Simulation summary

PBEsol+DMFT at 600 K with a fixed double counting, paramagnetic run on Ni2Pd4CuAg (space group P4/mmm), double counting: fixed, bands: pbesol, kelvin: 600 finished: gap in the paramagnetic DMFT spectral function = 0.0 eV, maximum persistent local moment μ_loc (one Cartesian component, paramagnetic DMFT) = 0.70 μ_B, largest single-axis instantaneous local moment from dynamical mean-field theory = 1.07 μ_B
PBEsol+DMFT at 600 K with J = 0.58 eV and a fixed double counting, paramagnetic run on MoCrAl2Ge2 (space group C2), j: 0.58, double counting: fixed, bands: pbesol, kelvin: 600 finished: gap in the paramagnetic DMFT spectral function = 0.0 eV, effective mass enhancement from dynamical mean-field theory = 1.73, electronic specific heat coefficient γ per formula unit from dynamical mean-field theory = 26.1 mJ/(mol K²), maximum persistent local moment μ_loc (one Cartesian component, paramagnetic DMFT) = 1.04 μ_B, largest single-axis instantaneous local moment from dynamical mean-field theory = 2.18 μ_B